Simulation summary

VI3 in C2/m, no. 12; rVV10; unit cell volume (16 atoms): 553.8 Å³; volume per atom: 34.61 Å³